Formula  Space group  Theory  Result
Ni4Zr3Si4  Immm  r²SCAN  mean linear thermal expansion at 300 K in the full quasi-harmonic approximation by r2SCAN 8.9 10⁻⁶/K; share of the positive part of the expansion at 300 K that modes with a negative Grüneisen parameter cancel, by r2SCAN 0.00 %
AuGe2  Pbca  r²SCAN  mean linear thermal expansion at 300 K in the full quasi-harmonic approximation by r2SCAN 13.7 10⁻⁶/K; share of the positive part of the expansion at 300 K that modes with a negative Grüneisen parameter cancel, by r2SCAN 0.00 %; lowest thermal expansion in any direction at 300 K by r2SCAN 8.9 10⁻⁶/K; highest thermal expansion in any direction at 300 K by r2SCAN 14.7 10⁻⁶/K